## In7AlAs8 in Pmm2
DFT-PBEsol results
unit cell volume: 440.5 Å³
number of formula units Z: 1

## Y4Se3 in R-3m
DFT-r2SCAN results
cell volume (hexagonal axes, 21 atoms): 543.9 Å³